Calculated properties

r2SCAN+rVV10 gives rhombohedral CaScTe2 (R-3m) an imaginary dielectric function ε2 (interband only) at 0.5 eV of 1.1, an imaginary dielectric function ε2 (interband only) at 0.75 eV of 0.88, an imaginary dielectric function ε2 (interband only) at 1 eV of 3.3, an imaginary dielectric function ε2 (interband only) at 1.25 eV of 5.5, an imaginary dielectric function ε2 (interband only) at 1.5 eV of 3.2 and an imaginary dielectric function ε2 (interband only) at 2 eV of 2.2.
r2SCAN predicts that hexagonal Ti4C2BiAs (P-6m2) has an imaginary dielectric function ε2 (interband only) at 0.5 eV of 67, an imaginary dielectric function ε2 (interband only) at 0.75 eV of 51, an imaginary dielectric function ε2 (interband only) at 1 eV of 48, an imaginary dielectric function ε2 (interband only) at 1.25 eV of 31, an imaginary dielectric function ε2 (interband only) at 1.5 eV of 18 and an imaginary dielectric function ε2 (interband only) at 2 eV of 17.
r2SCAN predicts that monoclinic ScPd2Au2 (C2/m) has an imaginary dielectric function ε2 (interband only) at 3 eV of 16 and an imaginary dielectric function ε2 (interband only) at 5 eV of 6.3.
r2SCAN predicts that orthorhombic Mo3NiB3 (Cmcm) has an imaginary dielectric function ε2 (interband only) at 0.5 eV of 66, an imaginary dielectric function ε2 (interband only) at 0.75 eV of 59, an imaginary dielectric function ε2 (interband only) at 1 eV of 46, an imaginary dielectric function ε2 (interband only) at 1.25 eV of 37, an imaginary dielectric function ε2 (interband only) at 1.5 eV of 32 and an imaginary dielectric function ε2 (interband only) at 2 eV of 29.
r2SCAN gives monoclinic Ag2In2Ga (C2/m) an imaginary dielectric function ε2 (interband only) at 3 eV of 6.9 and an imaginary dielectric function ε2 (interband only) at 5 eV of 2.4.
r2SCAN predicts that orthorhombic MgCoGa (Pmmm) has an imaginary dielectric function ε2 (interband only) at 0.5 eV of 7.3, an imaginary dielectric function ε2 (interband only) at 0.75 eV of 18, an imaginary dielectric function ε2 (interband only) at 1 eV of 34, an imaginary dielectric function ε2 (interband only) at 1.25 eV of 73, an imaginary dielectric function ε2 (interband only) at 1.5 eV of 38 and an imaginary dielectric function ε2 (interband only) at 2 eV of 18.
r2SCAN gives CuSn2S4 (Fd-3m) an imaginary dielectric function ε2 (interband only) at 0.5 eV of 1.4, an imaginary dielectric function ε2 (interband only) at 0.75 eV of 2.3, an imaginary dielectric function ε2 (interband only) at 1 eV of 0.30, an imaginary dielectric function ε2 (interband only) at 1.25 eV of 0.39, an imaginary dielectric function ε2 (interband only) at 1.5 eV of 3.0 and an imaginary dielectric function ε2 (interband only) at 2 eV of 5.1.
r2SCAN gives tetragonal Ba2MgAgAu (P4/nmm) an imaginary dielectric function ε2 (interband only) at 3 eV of 1.7 and an imaginary dielectric function ε2 (interband only) at 5 eV of 4.0.
r2SCAN gives Sc4Co3Al16 (P4/mmm) an imaginary dielectric function ε2 (interband only) at 3 eV of 17 and an imaginary dielectric function ε2 (interband only) at 5 eV of 12.
r2SCAN gives tetragonal Hf4NbSn3 (I4/mcm) an imaginary dielectric function ε2 (interband only) at 3 eV of 16 and an imaginary dielectric function ε2 (interband only) at 5 eV of 10.
r2SCAN predicts that tetragonal AgAuZn5 (P4/mmm) has an imaginary dielectric function ε2 (interband only) at 3 eV of 7.2 and an imaginary dielectric function ε2 (interband only) at 5 eV of 2.5.
r2SCAN gives orthorhombic LaY2PdPt2Sn3 (Amm2) an imaginary dielectric function ε2 (interband only) at 3 eV of 16 and an imaginary dielectric function ε2 (interband only) at 5 eV of 8.0.
r2SCAN gives tetragonal LaNiAs2 (I-4m2) an imaginary dielectric function ε2 (interband only) at 3 eV of 9.9 and an imaginary dielectric function ε2 (interband only) at 5 eV of 8.9.
r2SCAN predicts that tetragonal Pd2CuIn (I4/mmm) has an imaginary dielectric function ε2 (interband only) at 0.5 eV of 16, an imaginary dielectric function ε2 (interband only) at 0.75 eV of 12, an imaginary dielectric function ε2 (interband only) at 1 eV of 14, an imaginary dielectric function ε2 (interband only) at 1.25 eV of 13, an imaginary dielectric function ε2 (interband only) at 1.5 eV of 13 and an imaginary dielectric function ε2 (interband only) at 2 eV of 13.
r2SCAN+rVV10 gives cubic PdBi2 (Fm-3m) an imaginary dielectric function ε2 (interband only) at 3 eV of 8.5 and an imaginary dielectric function ε2 (interband only) at 5 eV of 10.
r2SCAN+rVV10 gives rhombohedral Pt2Te3 (R-3m) an imaginary dielectric function ε2 (interband only) at 0.5 eV of 67, an imaginary dielectric function ε2 (interband only) at 0.75 eV of 59, an imaginary dielectric function ε2 (interband only) at 1 eV of 58, an imaginary dielectric function ε2 (interband only) at 1.25 eV of 44, an imaginary dielectric function ε2 (interband only) at 1.5 eV of 33 and an imaginary dielectric function ε2 (interband only) at 2 eV of 29.
r2SCAN gives cubic WCrMnGa (F-43m) an imaginary dielectric function ε2 (interband only) at 3 eV of 37 and an imaginary dielectric function ε2 (interband only) at 5 eV of 12.
r2SCAN gives hexagonal Y2Ni3Ge (P63/mmc) an imaginary dielectric function ε2 (interband only) at 3 eV of 15 and an imaginary dielectric function ε2 (interband only) at 5 eV of 7.0.
r2SCAN gives hexagonal ScCuAl (P-62m) an imaginary dielectric function ε2 (interband only) at 0.5 eV of 24, an imaginary dielectric function ε2 (interband only) at 0.75 eV of 59, an imaginary dielectric function ε2 (interband only) at 1 eV of 40, an imaginary dielectric function ε2 (interband only) at 1.25 eV of 36, an imaginary dielectric function ε2 (interband only) at 1.5 eV of 27 and an imaginary dielectric function ε2 (interband only) at 2 eV of 18.
r2SCAN gives Sr2Pt4AgIn3 (P-4m2) an imaginary dielectric function ε2 (interband only) at 3 eV of 7.6 and an imaginary dielectric function ε2 (interband only) at 5 eV of 5.4.
r2SCAN gives rhombohedral Y3Ni7Si2 (R-3m) an imaginary dielectric function ε2 (interband only) at 3 eV of 11 and an imaginary dielectric function ε2 (interband only) at 5 eV of 7.5.
r2SCAN predicts that Mg4InGa (C2/m) has an imaginary dielectric function ε2 (interband only) at 3 eV of 5.9 and an imaginary dielectric function ε2 (interband only) at 5 eV of 1.0.
r2SCAN predicts that LaAuZn2 (F-43m) has an imaginary dielectric function ε2 (interband only) at 0.5 eV of 64, an imaginary dielectric function ε2 (interband only) at 0.75 eV of 69, an imaginary dielectric function ε2 (interband only) at 1 eV of 62, an imaginary dielectric function ε2 (interband only) at 1.25 eV of 47, an imaginary dielectric function ε2 (interband only) at 1.5 eV of 34 and an imaginary dielectric function ε2 (interband only) at 2 eV of 11.
r2SCAN predicts that tetragonal EuGdH4 (P4/mmm) has an imaginary dielectric function ε2 (interband only) at 3 eV of 2.3 and an imaginary dielectric function ε2 (interband only) at 5 eV of 3.8.